DFT results

At the GGA-PBEsol level, intermetallic Co4Ni3Ga in No. 139 (on the lattice of Pt4Ni3Ga) (remark: doubtful) shows a MAE (positive for easy axis) of 0.012 meV per atom and a magnetocrystalline anisotropy energy density (positive for an easy axis) of 0.142 MJ/m³.